Calculated properties

MACE-MPA-0 (machine-learned potential) run on AgIn in R-3m finished: cell volume (hexagonal axes, Z = 3) = 129.5 Å³, volume per atom = 21.58 Å³
PET-OMat-S (machine-learned potential) run on CaPtAl2 in R3m finished: cell volume (hexagonal axes) = 260.2 Å³, number of formula units Z = 3, volume per atom = 21.68 Å³
DFT (r2SCAN) run on ordered Sn0.5Ge0.5 in P-6m2 finished: cell volume = 115.2 Å³, number of atoms in the cell = 4
DFT-PBE run on FePtCo in P3m1 finished: cell volume = 39.51 Å³, number of atoms in the cell = 3
DFT (r2SCAN) run on kotulskite (PdTe) in P63/mmc finished: cell volume (Z = 2) = 86.92 Å³
DFT (r2SCAN) run on BaLuRu4Ge4 in P4/mmm finished: cell volume (10 atoms) = 193.0 Å³
MS-B86bl run on TiTa2Al2 in P4/mbm finished: cell volume = 168.2 Å³, number of atoms in the cell = 10, volume per atom = 16.82 Å³
DFT-PBE run on NaAuCu2Hg2I8 in F222 finished: cell volume (56 atoms) = 2174 Å³, volume per atom = 38.83 Å³
DFT (LDA) run on Sc2BiSbO8 in Immm finished: cell volume (Z = 2) = 291.4 Å³
MACE-MPA-0 (machine-learned potential) run on ordered Ta0.5Nb0.5V2 in F-43m finished: cell volume = 364.0 Å³, number of atoms in the cell = 24
DFT (r2SCAN) run on Na3H2(BH4) in Cmc21 finished: cell volume (Z = 4) = 500.8 Å³, volume per atom = 12.52 Å³
MACE-MPA-0 (machine-learned potential) run on CaAl2S4 in I422 finished: cell volume (14 atoms) = 311.5 Å³
hybrid DFT (HSE06) run on L10 MnPd in P4/mmm finished: cell volume = 30.97 Å³, number of atoms in the cell = 2
DFT (r2SCAN) run on In4S3 in Pnnm finished: cell volume (Z = 4) = 731.1 Å³, volume per atom = 26.11 Å³
DFT (LDA) run on Pb2SSe in R-3m finished: cell volume (hexagonal axes) = 321.4 Å³, number of formula units Z = 3
MACE-MPA-0 (machine-learned potential) run on In2GaPAs2 in I-4m2 finished: cell volume = 320.5 Å³, number of formula units Z = 2
r²SCAN+rVV10 run on Na2SnCl4 in Fmm2 finished: cell volume (28 atoms) = 727.4 Å³
r²SCAN+D3(BJ) run on I8BrCl3 in P1 finished: cell volume (Z = 1) = 485.7 Å³
DFT (r2SCAN) run on calcite (CaCO3) finished: cell volume (hexagonal axes) = 367.8 Å³, number of atoms in the cell = 30, volume per atom = 12.26 Å³
DFT (r2SCAN) run on Li2ZrO3 in Cmmm finished: cell volume = 128.9 Å³, number of atoms in the cell = 12, volume per atom = 10.74 Å³
hybrid DFT (HSE06) run on RbCuO2 in Cmcm finished: cell volume (Z = 4) = 314.6 Å³
r²SCAN+rVV10 run on CsPtIr2Te6 in P-31m finished: cell volume (10 atoms) = 361.5 Å³, volume per atom = 36.15 Å³
RPBE run on C14 TiCr2 in P63/mmc finished: cell volume = 165.1 Å³, number of formula units Z = 4, volume per atom = 13.76 Å³
r²SCAN+rVV10 run on MoSAt in F-43m finished: cell volume = 1190 Å³, number of atoms in the cell = 48